Calculated properties

When LiGa4Al12As16 (I-43m) is calculated with r2SCAN, the total magnetic moment per formula unit is 0.00 μB.

We ran PBEsol on HfFeCd4 (F-43m) (remark: not the ground state; doubtful) and found that its total magnetic moment is 1.44 μB per formula unit.

We ran r2SCAN+rVV10 on C8H16Cl2O4Pu (P-1) and found that its magnetic moment is 2.00 μB per formula unit.

When Heusler Ru2TiAl (Fm-3m) is calculated with r2SCAN, the total magnetic moment is 0.00 μB/formula unit.